## α-Cu$_{7}$PSe$_{6}$
r²SCAN results
mean Bader basin volume (Cu): 14.1 Å³
mean Bader basin volume (P): 14.3 Å³
mean Bader basin volume (Se): 24.2 Å³

## HfZn3 (P-3m1), (0001) surface
r²SCAN results
surface energy: 1.57 J/m2

## Na$_{4}$GaVN$_{4}$ (sodium gallium vanadium nitride) (P2$_{1}$/c, monoclinic)
r²SCAN results
net moment: 0.00 μB/atom

## F$_{4}$H$_{3}$K (R$\bar{3}$c, rhombohedral)
r²SCAN results
strongest infrared line: 2813 cm-1
strongest infrared line's intensity: 7542 km/mol
total infrared intensity: 8993 km/mol
highest polar longitudinal frequency: 3011 cm-1

## scandium carbodiimide (C2/m, monoclinic)
r²SCAN results
elastic constant (C11): 163 GPa
elastic constant (C12): 78.5 GPa
elastic constant (C13): 86.8 GPa
elastic constant (C22): 153 GPa
elastic constant (C23): 67.7 GPa
elastic constant (C33): 488 GPa

## GeSb4Te6S (P-3m1)
r2SCAN+rVV10 results
elastic constant (C11): 85.8 GPa
elastic constant (C12): 20.6 GPa
elastic constant (C13): 19.5 GPa
elastic constant (C33): 38.1 GPa
elastic constant (C44): 20.5 GPa
elastic constant (C14): 10.1 GPa

## intermetallic YZr$_{2}$Co$_{9}$ (R$\bar{3}$m, rhombohedral)
r²SCAN results
site moments (Y): -0.22 μB
site moments (Zr): -0.44 μB

## intermetallic Mg$_{3}$HfPt$_{4}$ (Pmma, orthorhombic), (1 1 0) surface plane
r²SCAN results
surface energy: 1.67 J/m2

## Mg$_{3}$Ti$_{2}$O$_{7}$ (magnesium titanium oxide) (Cmc2$_{1}$, orthorhombic)
r²SCAN results
computed non-polar reference's band gap: 2.24 eV

## Ca$_{2}$InGaP$_{2}$ (calcium indium gallium phosphide) (P4mm, tetragonal), external pressure of 3 GPa
HISS results
lowest optical phonon at the zone centre (negative if imaginary): 62.37 cm⁻¹

## intermetallic Sc$_{3}$Ir$_{2}$Ga$_{4}$ (C2/m, monoclinic)
r²SCAN results
bulk modulus: 125 GPa

## Fm-3m Au(111) on R3c LiNbO3(11-20)
r2SCAN+rVV10 results
shortest distance across: 2.40 Å
interface dipole: -0.0837 eV